First-principles data

With r2SCAN meta-GGA, we obtain for CaVTeO6 (P-31c) a √⟨u²⟩ per Cartesian component for Ca at 298 K of 0.091 Å, a √⟨u²⟩ per Cartesian component for V at 298 K of 0.082 Å, a √⟨u²⟩ per Cartesian component for Te at 298 K of 0.076 Å and a √⟨u²⟩ per Cartesian component for O at 298 K of 0.091 Å.
With rMS-RPBEl, we obtain for Hg substituting for Al (14-fold site) in ScTiCu4Al2 (P4/mmm) (1 in 8) (remark: doubtful: it includes the strain energy of another functional's geometry) a substitution energy of 0.62 eV.
Calculations on Nd2NiO4 (P42/ncm) with r2SCAN+U (remark: without LO-TO splitting) yield a highest-frequency Γ mode without LO–TO splitting of 705 cm-1.
With HSE06 hybrid DFT, we obtain for trigonal K3NaCr2O8 a calculated direct gap E_g^dir of 4.51 eV and a calculated electronic band gap E_g with SOC included of 4.49 eV.